DFT results

DFT-PBEsol gives HfTiNi in Ima2 a resistivity at 300 K of a square wire 8 nm wide of 92.5 μΩ cm.
DFT-PBEsol predicts that NaCl-type ThC has a resistivity at 300 K of a square wire 8 nm wide of 49.1 μΩ cm.
DFT-PBEsol gives rhombohedral Hf2SnC in R-3m, #166 a resistivity at 300 K of a square wire 8 nm wide of 26.6 μΩ cm.
DFT-PBEsol gives tetragonal NaAgSb in P4/nmm, #129 a resistivity at 300 K of a square wire 8 nm wide of 33.5 μΩ cm.
DFT-PBEsol predicts that tetragonal CaRuGe in P4/nmm, #129 has a resistivity at 300 K of a square wire 8 nm wide of 61.2 μΩ cm.
DFT-PBEsol gives tetragonal LiPt2Al in I4/mmm, #139 a resistivity at 300 K of a square wire 8 nm wide of 9.7 μΩ cm.
DFT-PBEsol predicts that CsCl-type YIn has a resistivity at 300 K of a square wire 8 nm wide of 53.7 μΩ cm.